Within DFT-r2SCAN, Sr₄LaO(BO₃)₃ (space group #8) is found to have a C46 of 4.8 GPa.
NaSr2NpTe4 (space group P2/m) was studied in r2SCAN+rVV10, where its convex hull distance ΔE_hull equals 30 meV/atom, its cohesive energy (E_coh) equals 4.15 eV atom⁻¹, its density equals 5.66 g/cm3 and its E_form (SOC) equals -1.624 eV atom⁻¹.
Within r2SCAN+D3(BJ), a nanosheet of VSCl (space group #12) (1-layer-thick film) is found to have an energy of cleavage of -0.31 J/m^2.
Within PET-MAD-S 1.6 (machine-learned potential), MgCdSc₈Zr₂ (space group #139) is found to have a G_VRH of 25.92 GPa, a Hill-averaged Young's modulus of 66.47 GPa, a highest Γ-point phonon frequency of the simulation cell of 258.3 cm^-1, an enthalpy of mixing ΔH_mix from the P4/mmm end members MgSc₄Zr and CdSc₄Zr of -7.182 meV/atom, a ν (Hill average) of 0.282 and a polycrystalline P-wave velocity of 4.667 km s⁻¹.
Within DFT-PBEsol, HfAuIn (space group #139) is found to have a density of states N(E) averaged over approximately EF ± 0.4 eV of 0.334 states/eV per atom.
Within r2SCAN+rVV10, a film of orthorhombic Y₃Ge₅(001) on B2 HoMg(110) is found to have a work of separation of 2.30 J/m^2, a shortest interatomic distance across the interface of 2.61 Å and a work function difference (Y₃Ge₅ minus HoMg) of 0.62 eV.
Within r2SCAN+rVV10, La₆AsP₃S₂ (space group #12) is found to have a shear modulus μ of 47.1 GPa, a modulus of elasticity of 118 GPa, a Poisson's ratio ν of 0.25, a density of 5.43 g/cm3, a modulus of hydrostatic compression of 80.0 GPa and a universal anisotropic index of 1.0.
Y₂ScAu (space group #44) was studied in DFT-r2SCAN, where its lattice parameter a equals 3.620 Å, its lattice constant b equals 5.175 Å, its length of lattice vector c equals 11.11 Å, its density equals 6.699 g/cm3, its mean distance to the closest neighbouring atom equals 2.952 Å and its minimum nearest-neighbour distance equals 2.798 Å.